Simulation summary

GGA-PBEsol predicts that the (11-20) surface of RaCd2As2 [P-3m1] (4.5 Å film) has a surface formation energy of 0.53 J/m^2.